1. hexagonal rubidium magnesium fluoride, Mg self-interstitial (Mg(i)): DFT-HSE06 (remark: further charges may be stable) ε(1+/2+) − Ev 6.84 eV, Ec − ε(1+/2+) 2.46 eV, ε(0/1+) − Ev 7.98 eV, donor ionization energy (0/1+) 1.32 eV
2. CuPt2 (001) (Cmcm), 9.7 Å film: DFT-HSE06 work function φ 5.41 eV
3. Sc6O (P-31m): AM05 (remark: without LO-TO splitting) highest optical phonon frequency at Γ 372 1/cm
4. orthorhombic Ga(001) grown on orthorhombic BaTiO3(010): r²SCAN+rVV10 shortest distance across the interface 1.90 Å, interfacial dipole shift 0.763 eV
5. Rh3Ru (Pm-3m): RPA@r²SCAN ΔHf 0.03 eV/atom
6. Rh2ZnSe4 (Fd-3m), antisite Rh on the Zn sublattice (Rh(Zn)), in the growth that favours it most: r²SCAN with HSE06 band edges energy of formation for net charge 0 with the electron chemical potential at the VBM 0.63 eV, energy of formation for net charge -1 with the electron chemical potential at the VBM 1.53 eV, energy of formation for net charge -2 with the electron chemical potential at the VBM 2.95 eV
7. ScCuSi3 (P2/m): DFT-r2SCAN stiffness coefficient c46 4.4 GPa
8. CsAu(IO3)4 (C2): DFT-r2SCAN electron density-of-states effective mass 10 m_e, effective conduction band density of states (300 K) 8.2e+20 per cm³, splitting between the lowest and second-lowest conduction bands 1.18 eV, hole effective mass 13 m_e, hole density-of-states effective mass 11 m_e, valence-band effective DOS at 300 K 9.2e+20 per cm³
9. orthorhombic CHN (Imm2): AFQMC cohesive energy 4.650 eV/atom
10. lutetium tantalate (I4_1/a), O vacancy defect (Vac(O)): DFT-HSE06 ε(1+/2+) − Ev 3.66 eV, Ec − ε(1+/2+) 2.35 eV, ε(0/1+) − Ev 4.18 eV, donor ionization energy (0/1+) 1.82 eV
11. WB2 (R-3m): DFT-HSE06 wavenumber of the lowest-lying optical phonon at the Brillouin zone centre (negative if imaginary) 143.0 1/cm
12. Sr2Cu2Sn (Immm): DFT-r2SCAN ΔHf -0.33 eV/atom